| formula | symmetry | theory | result |
|---|---|---|---|
| cubic SnSrO3 | - | LDA | unit cell volume 65.08 Å³; number of formula units Z 1 |
| Pt3Zn4 | R-3m | r2SCAN+rVV10 | unit-cell volume (hexagonal axes) 318.0 Å³; number of formula units Z 3; volume per atom 15.14 Å³ |
| Mg4CaGe3 | #123 | MS1 | unit-cell volume 176.4 Å³; number of formula units Z 1 |
| half-Heusler IrTiSb | - | LDA | cell volume (Z = 4) 223.1 Å³ |
| PtBa2O2F2 | #139 | SevenNet-l3i5 (machine-learned potential) | unit cell volume (14 atoms) 253.6 Å³; volume per atom 18.12 Å³ |
| Mo10Si6C | #162 | r²SCAN | cell volume V 234.0 Å³; number of atoms in the cell 17 |
| Na3K2Br5 | #12 | r²SCAN | unit cell volume 614.6 Å³; number of formula units Z 2 |
| Co2AgCu | P4mm | PET-OMat-S (machine-learned potential) | unit-cell volume 51.50 Å³; number of formula units Z 1 |